compound	symmetry	method	volume of the conventional unit cell (Z = 2) [Å³]	volume per atom [Å³]
AgHg2InSe2S2	Cm, #8	HSE06 hybrid DFT	433.2	27.07